Computed values

Calculations on LuOI (lutetium oxide iodide) (space group Cmcm) with derived from perturbation theory for the dielectric response (r2SCAN) yield a difference between the two largest principal indices of 0.193.